First-principles data

Calculations on ordered Hf0.5Zr0.5N (space group No. 166) with r²SCAN yield a calculated E_gap of 0.0 eV.
Calculations on Pb3CdSe2STe (space group No. 8) with PET-OMAD-S (machine-learned potential) yield a GH of 9.67 GPa, a Young's modulus (Voigt–Reuss–Hill average) of 25.85 GPa, a Poisson's ratio νH in the Hill approximation of 0.337, a longitudinal sound velocity vl (polycrystalline) of 2.332 km s⁻¹, a transverse wave speed cT in a polycrystalline solid of 1.158 km s⁻¹ and a θD from the mean sound velocity of 124.1 K.
With r2SCAN+rVV10, we obtain for NiKAs (space group No. 12) an electron occupation of the 3p subshell per potassium atom of 6.0, a centre of gravity of the occupied K 3p states with respect to the Fermi energy of -14.63 eV, an electron occupation of the 3d subshell per nickel atom of 8.9, a centre of gravity of the occupied Ni 3d states with respect to the Fermi energy of -1.94 eV, an electron occupation of the 4s subshell per arsenic atom of 1.7 and a centre of gravity of the occupied As 4s states with respect to the Fermi energy of -11.12 eV.
Calculations on glassy aluminum zirconium hafnium oxide (Al0.61Zr0.31Hf0.08O1.695) with r2SCAN+rVV10 (remark: a learned potential made the glass) yield a κ_min (Cahill-Pohl, 300 K) of 1.2 W/m-K, a Cahill–Pohl κ_min(T → ∞) of 1.5 W/m-K, a longitudinal sound velocity of 6.46 km s⁻¹ and a shear wave speed of 3.46 km s⁻¹.
With HSE06+SOC, we obtain for electron transport in BaBe2B2O6 (space group No. 70) a maximum power factor divided by relaxation time at room temperature with a Seebeck coefficient magnitude of at least 100 μV/K of 3.4 ×10¹⁰ W/(m K² s) and a maximum power factor divided by relaxation time at 600 K with a Seebeck coefficient magnitude of at least 100 μV/K of 21 ×10¹⁰ W/(m K² s).
With r²SCAN, we obtain for CaYCo4Ge4 (space group P4/mmm) a ħω_p (intraband, unscreened) of 3.23 eV, a lowest-energy plasmon of 16.62 eV, a solar absorptance at zero transmittance of 48 %, a visible light transmission (VLT) through a 10 nm film of 34 %, a hyperbolic bandwidth of 0.00 eV and an average interband ε₂ between 800 and 2500 nm of 29.
Calculations on Pd3Mn2O8 (space group No. 12) with r2SCAN+U yield a cell volume per atom of 12 A^3/atom.
Calculations on Ga2EuAs2O7 (space group No. 155) with r2SCAN+U yield an average spin moment per Eu atom including induced moments of 6.99 μB.
Calculations on Pd2La2AsPO2 (space group No. 99) (for T = 300 K) with r²SCAN yield a wavenumber below which vibrational modes carry 50% of the heat current of 57 cm^-1 and a wavenumber below which vibrational modes carry 90% of the heat current of 332 cm^-1.
With HSE06, we obtain for HfTe4 (space group No. 11) a calculated direct gap Eg^dir of 0.74 eV.
Calculations on Nb3InSn (space group P21/m) with r²SCAN yield an ε1 at 633 nm of 7.0 and an imaginary part of the dielectric function at 633 nm of 22.
With r²SCAN, we obtain for Cl substituting for O in BaTaRhO6 (space group P312) (16.7% Cl) a cell length a of 5.445 Å, a c-axis length of 5.944 Å, an avg. dopant–NN distance (2 neighbors) of 2.551 Å and a lattice volume change on a per-atom basis of 7.976 %.
Calculations on LuSc3O6 (space group No. 156) with r²SCAN yield a formation energy from the elements of -3.7 eV/atom.
Calculations on Zr8Co2C (space group C2/m) with r²SCAN yield a magnetic moment per atom of 0.0 μ_B/atom.
Calculations on PdZnRb2F6 (space group No. 225) with r²SCAN yield a ΔE to next VB (same spin) of 0.52 eV.
Calculations on the AgGe2As3(001) surface (space group No. 9) (top layer AgGe2, then 3 As) with r²SCAN yield a work function φ of 4.4 eV.